MgTeO₄ (P2/c) by HSE06 -> volume of the unit cell (Z = 2) 131.3 Å³, volume per atom 10.94 Å³
ordered InP₀.₅As₀.₅ (P4̄m2) by PET-OMAD-S (machine-learned potential) -> volume of the unit cell 107.1 Å³, number of atoms in the cell 4
Y3NbO7 (Cmcm) by SevenNet-0 (machine-learned potential) -> volume of the unit cell (44 atoms) 593.0 Å³
AgRbCsSbCl₆ (F4̄3m) by TPSS -> volume of the unit cell 1251 Å³, number of formula units Z 4
CuTa₅ (P4/mmm) by SevenNet-l3i5 (machine-learned potential) -> volume of the unit cell (6 atoms) 103.8 Å³
ZnRu₂Ge (Fm3̄m) by r2SCAN -> volume of the unit cell (16 atoms) 213.4 Å³
Cd3SnSeTe3 (R3m) by LDA -> volume of the unit cell (hexagonal axes, Z = 3) 619.0 Å³
Cd₂SrN₂ (P3̄m1) by PBEsol -> volume of the unit cell 81.38 Å³, number of formula units Z 1
Na₂CN₂ (C2/m) by r2SCAN -> volume of the unit cell 126.8 Å³, number of atoms in the cell 10
GaPtSc (P6̄2m) by PET-MAD-S 1.6 (machine-learned potential) -> volume of the unit cell (9 atoms) 154.9 Å³
BiNaS₂ (R3̄m) by PBE -> volume of the unit cell (hexagonal axes) 293.0 Å³, number of atoms in the cell 12
ScY₃La₂Se₉ (P3m1) by SevenNet-0+D3(BJ) (machine-learned potential) -> volume of the unit cell 391.9 Å³, number of formula units Z 1
Pd₃Co₂Fe₂ (I4mm) by EAM (force field) -> volume of the unit cell (14 atoms) 181.0 Å³
AlInSe₂ (Cc) by r2SCAN -> volume of the unit cell 439.8 Å³, number of formula units Z 4
GaIn₂As₃ (P6₃mc) by PBE -> volume of the unit cell 332.4 Å³, number of atoms in the cell 12
ZrSi₂C₃ (Pmm2) by r2SCAN -> volume of the unit cell 146.9 Å³, number of formula units Z 2
RbBF4 (Cmcm) by PET-MAD-S 1.6+D3(BJ) (machine-learned potential) -> volume of the unit cell 419.2 Å³, number of atoms in the cell 24, volume per atom 17.47 Å³
alpha-GaPO4 (P3121) by SevenNet-0 (machine-learned potential) -> volume of the unit cell (18 atoms) 246.0 Å³
Ti₅ON₄ (Immm) by r2SCAN -> volume of the unit cell 190.6 Å³, number of formula units Z 2, volume per atom 9.530 Å³
IrPS (P2₁3) by HSE06 -> volume of the unit cell 179.2 Å³, number of atoms in the cell 12, volume per atom 14.93 Å³
ordered In₀.₇₅Al₀.₂₅Sb (Pm) by PET-OMat-S+D3(BJ) (machine-learned potential) -> volume of the unit cell (8 atoms) 267.7 Å³, volume per atom 33.46 Å³
NbInO₄ (F4̄3m) by r²SCAN+D3(BJ) -> volume of the unit cell 703.7 Å³, number of atoms in the cell 24
SnFeMn₂ (F4̄3m) by HSE03 -> volume of the unit cell 272.6 Å³, number of atoms in the cell 16
Heusler NbNi2Ga (Fm-3m) by r2SCAN -> volume of the unit cell 208.9 Å³, number of formula units Z 4